[r²SCAN] FePS3 in C2/m: ρ_calc = 2.98 g/cm³, cohesive energy Ec = 3.79 eV per atom [observed: density = 3.1 g/cm³ (X-ray density, X-ray diffraction)]
[PBE] InSbTe in P3m1, No. 156: magnetic moment per atom = 0.00 μB per atom
[r²SCAN] YTe2 in P4/nmm: solar absorptivity of a planar surface = 52 %, plasmonic FOM (−Re ε/Im ε) at 633 nm = 0.00, 633 nm reflectivity = 30 %, visible light transmittance of a film 10 nm thick = 60 %
[PBEsol] LiPGeO4 in I-4, No. 82: effective mass of electrons = 3.93 mₑ
[revPBE] Pb2TiSnO6 in I4mm, No. 107, (001) plane strained biaxially by +1%: calculated direct band gap = 2.089 eV
[PBE] ferroelectric orthorhombic zirconia (remark: without LO-TO splitting): highest optical phonon frequency at Γ = 698 1/cm [observed: ZrO2 (monoclinic, P21/c): highest zone-centre phonon = 757 cm⁻¹ (highest Raman-active mode, Raman spectroscopy)]
[GFN1-xTB (tight binding)] W7Nb in Pm-3, No. 200: volume per atom = 17.4 Å³/atom
[r2SCAN+rVV10] NaLi2NbSe4 in I-42m, No. 121: ρ_calc = 4.42 g/cm³, energy relative to competing phases = 24 meV atom⁻¹, cohesive energy Ec = 3.90 eV per atom
[r2SCAN+D4] PBr3Cl14 in R3: volume per atom = 28.3 Å³/atom
[r2SCAN+D3(BJ)] SbAsI6 in R3, No. 146, sheet, number of layers: 1: energy of cleavage = 0.19 J m⁻²
[derived from G0W0 with the Bethe-Salpeter equation (from r2SCAN)] KNb(BO3)2 in R-3, No. 148: calculated distance of the optical gap E_opt from 3.9 eV = 0.04 eV
[AFQMC on cohesion (with the RPA's size correction)] Cs3As (cesium arsenide) in Cmcm, No. 63: cohesive energy from auxiliary-field quantum Monte Carlo = 1.66 eV per atom, fraction of the cohesive energy due to electron correlation = 75 %